Simulation summary

HfGeSb2Te6 (Cm) | r²SCAN+rVV10 | volume 32.2 Å³ per atom
wurtzite AlN (P63mc) | GW (G0W0 from PBE) | calculated smallest direct gap 5.775 eV [experiment: band gap 6.23 eV (300 K)]
NaB2F7 (C2) | PBE | density 1.67 g/cm³ | energy above competing phases 5 meV/atom | cohesive energy 5.06 eV/atom
iron pyrite (FeS2) | PBEsol (remark: doubtful) | hole mass (harmonic mean over directions) 2.895 m_e